Calculated properties

Compound & Symmetry & Functional & Plasma frequency [eV] & Rms Fermi velocity [×10⁵ m/s] & Resistivity times mean free path [×10⁻¹⁶ Ω m²] & Lowest plasma frequency [eV] & Highest plasma frequency [eV] & Resistivity times mean free path along best axis [×10⁻¹⁶ Ω m²] \\
\hline
Ta$_2$Te$_3$ & No. 12 & r²SCAN+rVV10 & 1.64 & 2.90 & 55.3 & 1.17 & 1.88 & 43.0 \\